Computed values

With PBEsol, we obtain for ScAg2 [No. 139] a unit cell volume of 108.0 Å³ and a number of formula units Z of 2. Calculations on Fe3CoNi2Sn6 [No. 65] with MACE-MPA-0 (machine-learned potential) yield a cell volume V of 422.2 Å³, a number of atoms in the cell of 24 and a volume per atom of 17.59 Å³. Calculations on AuP [No. 63] with r2SCAN yield a volume of the unit cell of 730.2 Å³, a number of formula units Z of 16 and a volume per atom of 22.82 Å³. With PBE, we obtain for Ru7Co [No. 47] a conventional cell volume (Z = 1) of 107.8 Å³ and a volume per atom of 13.47 Å³. Calculations on K4Cu3Ag [Pmm2] with AM05 yield a conventional cell volume of 256.7 Å³ and a number of formula units Z of 1. Calculations on VAlSe3 [No. 155] with PBEsol+U yield a unit-cell volume (hexagonal axes) of 614.4 Å³, a number of atoms in the cell of 30 and a volume per atom of 20.48 Å³. Calculations on wurtzite zinc selenide [No. 186] with PBEsol yield a unit cell volume of 89.30 Å³ and a number of formula units Z of 2. Calculations on La2ZnS4 [No. 11] with r2SCAN yield a volume of the unit cell (14 atoms) of 332.4 Å³.